Simulation summary

formula & symmetry & method & result \\
\hline
orthorhombic Cu₂GdLiF₈ & I222 & r2SCAN & distance between the nearest copper and fluorine atoms 1.90 Å; distance between the nearest lithium and fluorine atoms 1.95 Å; distance between the nearest gadolinium and fluorine atoms 2.29 Å \\
PtI2Cl2 & Cmmm & r²SCAN+rVV10 & distance between the nearest platinum and chlorine atoms 2.34 Å; distance between the nearest platinum and iodine atoms 2.67 Å \\